DFT (r2SCAN) predicts that V2PaYO8 (#119) has a magnetic moment of 2.00 μB per formula unit.
r²SCAN+rVV10 predicts that FeRhPtAu5 (Pmm2) (remark: another spin order may be lower) has a net moment of 4.48 μB/formula unit.
r²SCAN+D3 gives TaBiO4 (#4) a total magnetic moment per formula unit of 0.00 μB.
DFT (r2SCAN) gives α-LaB3O6 a total magnetic moment of 0.00 μB per formula unit.
DFT (r2SCAN) gives Mn3Mo2Si (#194) a total spin moment per formula unit of 0.00 μB.
r²SCAN+rVV10 gives AgNbS2 (R3m) a magnetic moment per formula unit of 0.00 μB.
r²SCAN+rVV10 gives Dy4MgO4Cl6 (R-3m) (remark: 4f moments left out) a total spin moment of 0.00 μB per formula unit.
DFT (r2SCAN) gives YLa3Se6 (#206) a total magnetic moment of 0.00 μB/formula unit.
r²SCAN+U predicts that Ti3NiBi2Pb2O12 (#1) has a magnetic moment of 0.00 μB/formula unit.
DFT (r2SCAN) gives VMoTiO6 (#163) (remark: another spin order may be lower) a magnetic moment of 3.00 μB/formula unit.
BLYP gives marokite (Mn2CaO4) (remark: in its own antiferromagnetic order) a magnetic moment of 0.00 μB/formula unit.
BEEF-vdW predicts that MnS2 (P-3m1) (remark: other calculations of this phase find no net moment) has a total magnetic moment per formula unit of 2.99 μB.
DFT (r2SCAN) gives Co2Ge (#62) a magnetic moment of 1.62 μB per formula unit.
AM05 predicts that CdRuSrBaO6 (#8) (remark: another spin order may be lower) has a magnetic moment per formula unit of 2.02 μB.
DFT (r2SCAN) predicts that Ir2Si3 (#194) has a net magnetic moment of 0.00 μB per formula unit.
hybrid DFT (HSE06) gives Pd2PBr (P-4m2) a net moment per formula unit of 0.00 μB.
DFT (r2SCAN) gives InMg2AgS4 (#31) a magnetic moment of 0.00 μB/formula unit.
PBEsol+SOC predicts that TiAu2In (P4/mmm) (remark: another spin order may be lower) has a magnetic moment of 0.78 μB per formula unit.
r²SCAN+rVV10 gives AuSb2F12 (#2) a magnetic moment per formula unit of 0.00 μB.
DFT (r2SCAN) predicts that RhPO4 (#62) has a magnetic moment per formula unit of 0.00 μB.
DFT (r2SCAN) gives Hf7Sr2O16 (#148) a net moment of 0.00 μB/formula unit.
DFT (r2SCAN) gives SnHgCa (#186) a magnetic moment of 0.00 μB per formula unit.
DFT (r2SCAN) predicts that InRh2U (#139) has a magnetic moment of 2.26 μB/formula unit.
r²SCAN+U predicts that Co2O3 (#6) has a total magnetic moment per formula unit of 0.00 μB.